Calculated properties

When Mn2Ag5Ga intermetallic (Pbam) is calculated with GGA-PBEsol (remark: not the ground state), the cell volume V (16 atoms) is 256.7 Å³ and the volume per atom is 16.04 Å³.